Na2CaCl4 [C2/m] by PBEsol → volume of the unit cell 356.0 Å³, number of formula units Z 2